Calculated properties

When Ag2Cu2TiTe4 (I-42m) is calculated with r2SCAN0, the calculated E_g (direct) is 2.619 eV.
We ran r²SCAN on Ir-193 Moessbauer spectrometry of orthorhombic IrSr₃Ge₃ (#63) and found that its isomeric shift of iridium referred to Ir metal is -0.12 mm/s.
When n-type carriers in tetragonal Bi₂Pd₄Zr₃Sb₂ (#121) is calculated with HSE06 + spin-orbit coupling, the maximum PF/τ at 300 K is 12 ×10¹⁰ W/(m K² s), the maximum PF/τ at 600 K is 36 ×10¹⁰ W/(m K² s) and the maximum PF/τ at 900 K is 61 ×10¹⁰ W/(m K² s).
When holes in monoclinic GeSi₂As₃ (#12) is calculated with r2SCAN + spin-orbit coupling (remark: The undoped crystal's own electrons and holes change the coefficient by 10 μV/K or more up to 10¹⁸ per cm³ at 900 K, and the second set's often at heavier doping and lower temperature too. Those values hang on the gap, and on giving electrons and holes the same relaxation time. r2SCAN usually makes a gap too narrow. HSE06 gives these bands a gap of 1.24 eV), the Seebeck coefficient α for a doping density of 1e+18/cm³ at 900 K is 394 μV K⁻¹, the Seebeck coefficient α for a doping density of 1e+19/cm³ at 900 K is 422 μV K⁻¹, the Seebeck coefficient α for a doping density of 1e+20/cm³ at 900 K is 228 μV K⁻¹ and the Seebeck coefficient α for a doping density of 1e+21/cm³ at 900 K is 58 μV K⁻¹.
We ran r2SCAN+rVV10 with HSE06 band edges on the Li_In defect in indium arsenide (InAs) (in the growth regime where the defect forms most readily) (remark: further charges may be stable) and found that its formation energy (E_F = E_g/2) is 1.70 eV.
We ran r2SCAN+U on inverse trirutile Mn₂TeO₆ (#136) and found that its spacing between the uppermost valence band and the next one of like spin is 0.20 eV.
When orthorhombic ZnRh₂Ca₂ (#71) is calculated with r²SCAN, the principal EFG component V_zz at the Ca site is -2.91 ×10²¹ V/m², the EFG asymmetry parameter η at the Ca site is 0.43, the unsigned quadrupole coupling constant (QCC) of Ca is 2.87 MHz, the highest zero-field quadrupole resonance frequency of the Ca nuclei is 0.604 MHz, the principal EFG component V_zz at the Rh site is -8.56 ×10²¹ V/m² and the EFG asymmetry parameter η at the Rh site is 0.48.
When the (10-12) surface of hexagonal diamond Si (P63/mmc) is calculated with r²SCAN, the γ_surf is 1.69 J/m^2. Experiment gives Si (Fd-3m) a surface energy of 1.24 J/m².
When tetragonal InAu₃Y₄ (#123) is calculated with r²SCAN, the average Bader charge of Y is 1.69 e, the average Bader charge of Au is -1.80 e and the average Bader charge of In is -1.35 e.
We ran DD-RSH-CAM on the As_B defect in cristobalite-type boron arsenate (remark: further charges may be stable) and found that its E(0/+2) - E_VBM is 4.88 eV and its E_CBM - E(0/+2) is 4.66 eV.
We ran r²SCAN on cubic Zn₃Hf₃N (#227) and found that its Hf 5d PDOS at E_F (states/eV/Hf atom) is 0.88, its Zn 3d PDOS at E_F (states/eV/Zn atom) is 0.017 and its N 2p PDOS at E_F (states/eV/N atom) is 0.069.
We ran r²SCAN on Ba2MgSi2O7 (P-421m) (at 600 K) and found that its a-axis lattice thermal conductivity is 2.4 W/mK, its κ_L along b is 2.4 W/mK and its lattice thermal conductivity κ_l in the c direction is 1.5 W/mK.
When NaYP2S6 (P-1) is calculated with r²SCAN, the second-order elastic constant C45 is -0.4 GPa, the second-order elastic constant C46 is 0.1 GPa and the second-order elastic constant C56 is -2.9 GPa.
When trigonal VPbKCl₆ (#149) is calculated with r2SCAN+U+rVV10, the unsigned quadrupole coupling constant (QCC) of Cl is 15.2 MHz and the highest zero-field quadrupole resonance frequency of the Cl nuclei is 8.74 MHz.
We ran r²SCAN on tetragonal Al₂Ga₂La (#129) and found that its density of states at the Fermi level is 0.37 per eV per atom.
We ran r²SCAN on monoclinic Ir₂Rh₃Mg (#12) and found that its reflectance at a wavelength of 450 nm is 70 %, its reflectance at a wavelength of 550 nm is 71 %, its reflectance at a wavelength of 633 nm is 73 % and its reflectance at a wavelength of 650 nm is 73 %.
When monoclinic MoTa₂Rb₂TeO₁₂ (#5) is calculated with HSE, the formation energy per atom is -2.19 eV per atom.
We ran r²SCAN on Ta3CoB5 (R32) and found that its formation energy per atom is -0.66 eV per atom.
When triclinic AuPbF₄ (#2) is calculated with r2SCAN+rVV10, the electron density-of-states effective mass is 4.5 mₑ, the effective density of states for electrons at T = 300 K is 2.4e+20 per cm³, the energy offset of the second conduction band from the first is 2.05 eV, the hole effective mass m_p* is 2.1 mₑ, the hole DOS effective mass is 2.4 mₑ and the effective density of states for holes at T = 300 K is 9.5e+19 per cm³.
We ran r2SCAN+rVV10 on triclinic C₃₀H₂₄N₄ (#2) and found that its formation energy per atom is 0.01 eV per atom.
We ran r2SCAN with HSE06 band edges on the Asᵢ defect in trigonal PbAs₂O₆ (#162) and found that its no. of unpaired e⁻ (charge +3) is 0.00, its no. of unpaired e⁻ (charge +1) is 0.00, its no. of unpaired e⁻ (charge 0) is 1 and its no. of unpaired e⁻ (charge -1) is 0.00.
We ran r2SCAN+D3(BJ) on monoclinic C₁₀H₄N₂S₂ (#14) and found that its formation energy per atom is 0.14 eV per atom.
We ran r2SCAN+rVV10 on rhombohedral Sn₂InNaI₆ (#146) and found that its shortest Sn–I bond length is 3.08 Å, its shortest Na–I bond length is 3.18 Å and its shortest In–I bond length is 3.38 Å.
When triclinic W₂AgYO₈ (#2) is calculated with r²SCAN, the principal EFG component V_zz at the Ag site is -11.9 ×10²¹ V/m², the EFG asymmetry parameter η at the Ag site is 0.87, the principal EFG component V_zz at the Y site is 12.3 ×10²¹ V/m², the EFG asymmetry parameter η at the Y site is 0.16, the principal EFG component V_zz at the W site is -28.2 ×10²¹ V/m² and the EFG asymmetry parameter η at the W site is 0.60.
We ran r²SCAN on Nb2TiTaC4 (P3m1) and found that its formation energy per atom is -0.31 eV per atom.
We ran r2SCAN+rVV10 on rhombohedral Ba₁₂P₆N (#148) and found that its normalized volume derivative of the magnetic moment, (V/M)(dM/dV) is 0.24 and its B is 29.8 GPa.
We ran r2SCAN+U on triclinic TaMnCa₂O₆ (#2) and found that its principal EFG component V_zz at the Ca site is -2.61 ×10²¹ V/m², its EFG asymmetry parameter η at the Ca site is 0.54, its unsigned quadrupole coupling constant (QCC) of Ca is 2.58 MHz, its highest zero-field quadrupole resonance frequency of the Ca nuclei is 0.536 MHz, its principal EFG component V_zz at the Mn site is -3.91 ×10²¹ V/m² and its EFG asymmetry parameter η at the Mn site is 0.15.
When the cubic SrTiO₃(110)/β-Ba₂TiO₄(101̄) interface is calculated with r2SCAN+rVV10, the ideal work of separation (W_sep) is 1.53 J/m^2, the shortest nearest-neighbour distance across the interface is 1.82 Å and the interfacial dipole energy is 1.73 eV.
We ran SevenNet-0 (machine-learned potential) on triclinic Ag₂Ge₄As₃P₃ (#1) and found that its bulk modulus K is 49 GPa.
When cubic SrBaLi₂H₆ (#225) is calculated with r2SCAN + spin-orbit coupling, the r2SCAN band gap with spin-orbit coupling is 2.70 eV.
We ran LAK on a neutral N vacancy (next to 4 Al) in AlBN2 (P-4m2) (32-atom cell) and found that its total spin magnetic moment of the cell is 1 Bohr magnetons and its maximum spin magnetic moment on a single atom is 0.063 Bohr magnetons.
We ran r²SCAN on tetragonal Mn₃V₂Zr (#123) and found that its local magnetic moment on Zr is -0.68 Bohr magnetons and its local magnetic moment on V is -2.09 Bohr magnetons.